A dilute Ta solute in CaAu3Ga (Pa-3) was studied in r2SCAN (remark: it replaces Ga; with a chemical potential of -0.59 eV for the replaced atom), where its enthalpy of solution from the pure element equals 0.98 eV.

Within r2SCAN, the dilute limit of Bi doping in D019 Mn₃Ge (remark: it replaces Ge; with a chemical potential of -0.48 eV for the replaced atom) is found to have an enthalpy of solution from the pure element of 1.43 eV.

Within r2SCAN, the dilute limit of Al doping in Sc₈C₄N (R3̄m) (remark: it replaces Sc; with a chemical potential of -0.36 eV for the replaced atom) is found to have an enthalpy of solution from the pure element of -0.30 eV.

Within r2SCAN, the dilute limit of Si doping in orthorhombic RuB₂ (remark: it replaces B; with a chemical potential of -0.09 eV for the replaced atom) is found to have an enthalpy of solution from the pure element of 1.55 eV.